Calculated properties

Calculations on LiBiNF [P3m1] with rev-vdW-DF2 yield a unit cell volume (4 atoms) of 65.56 Å³ and a volume per atom of 16.39 Å³.

Calculations on Ga2Al4PNAs4 [Cm] with HSE yield a conventional cell volume of 479.4 Å³ and a number of formula units Z of 2.

With GGA-PBEsol, we obtain for CuZnGe [F-43m] a unit cell volume of 184.6 Å³ and a number of formula units Z of 4.

With r²SCAN, we obtain for PtInSn [P4/mbm] a cell volume V (12 atoms) of 246.7 Å³.

Calculations on TaMo<sub>3</sub> [Immm] with GGA-PBEsol yield a volume of the unit cell (Z = 2) of 126.4 Å³.

With GGA-PBEsol, we obtain for SnCd<sub>3</sub>SeTe<sub>3</sub> [R3m] a unit cell volume (hexagonal axes, Z = 3) of 638.5 Å³ and a volume per atom of 26.61 Å³.

With HSE, we obtain for Sr<sub>3</sub>SnH<sub>2</sub> [Cmcm] a volume of the conventional unit cell (24 atoms) of 649.9 Å³.

Calculations on SrPbS<sub>3</sub> [R3m] with GGA-PBEsol yield a unit-cell volume (hexagonal axes, 15 atoms) of 355.4 Å³ and a volume per atom of 23.70 Å³.

With r2SCAN+rVV10, we obtain for MgMn<sub>2</sub>Rh<sub>2</sub>P<sub>4</sub> [Cmcm] a volume of the conventional unit cell of 540.0 Å³, a number of formula units Z of 4 and a volume per atom of 15.00 Å³.

Calculations on orthorhombic ZnSiN2 [Pna21] with GGA-PBE yield a unit cell volume of 169.1 Å³ and a number of atoms in the cell of 16.

With r²SCAN, we obtain for wolframite-type zinc molybdate a cell volume V (Z = 2) of 130.8 Å³ and a volume per atom of 10.90 Å³.

With r²SCAN, we obtain for Hf2B3 [Cmcm] a conventional cell volume of 221.6 Å³ and a number of atoms in the cell of 20.